Computed values

Calculations on a terbium-for-barium substitution (Tb(Ba)) in barium zinc gallium fluoride (BaZnGaF7) (space group P21/c) with r²SCAN with HSE06 band edges yield a ZPL position for hole capture by a center of charge 0 of 5.79 eV, a reorganization energy for hole capture by the q = 0 defect of 2.74 eV, an average vibrational quantum for hole capture by a center of charge 0 of 40 meV, a lower limit of the Huang-Rhys parameter for hole capture at q = 0 of 69.2, a crossing-point barrier for nonradiative multiphonon hole capture by the center in charge state 0 of 0.85 eV and a vertical emission energy for radiative hole capture by the 0 state of 3.05 eV.
With r2SCAN, we obtain for scandium niobium tin carbide (ScNbSnC) (space group P-3m1) a minimum niobium–carbon bond distance d_min of 2.22 Å, a minimum scandium–carbon bond distance d_min of 2.26 Å and a minimum niobium–tin bond distance d_min of 3.00 Å.
With PBEsol, we obtain for VCr2SiC4 (space group P3m1) (remark: without LO-TO splitting) a highest-frequency Γ mode without LO–TO splitting of 765 cm^-1.
In the lab, CdIn2S4 (Fd-3m) shows a smallest direct gap of 2.62 eV (300 K, absorption). Calculations on CdIn2S4 (space group I-42m) with HSE06 yield a calculated minimum direct band gap of 2.363 eV.
With r²SCAN + spin-orbit coupling, we obtain for n-type carriers in calcium tin oxide (CaSn2O5) (space group P-1) a Seebeck coefficient S at T = 600 K and doping concentration 1e+18 cm⁻³ of -443 uV/K, a Seebeck coefficient S at T = 600 K and doping concentration 1e+19 cm⁻³ of -250 uV/K and a Seebeck coefficient S at T = 600 K and doping concentration 1e+20 cm⁻³ of -92 uV/K.
Calculations on CuMoTeO6 (space group P21212) with r²SCAN+U+rVV10 yield a mean Cu Bader volume of 9.1 Å3, a mean Mo Bader volume of 10.1 Å3, a mean Te Bader volume of 15.6 Å3 and a mean O Bader volume of 13.4 Å3.
Calculations on a tin-for-antimony substitution (Sn(Sb)) in Sb2S3 (space group P-1) (2i site at (0.39, 0.37, 0.83), under the growth conditions most favorable for the defect) with r²SCAN+rVV10 with HSE06 band edges yield a charge-state +1 formation energy (E_F at the VB maximum) of 0.24 eV, a charge-state 0 formation energy (E_F at the VB maximum) of 1.11 eV and a charge-state -1 formation energy (E_F at the VB maximum) of 2.02 eV.
With r²SCAN + spin-orbit coupling, we obtain for Hf(SO4)2·4H2O (space group Fddd) a r²SCAN bandgap including SOC of 5.31 eV.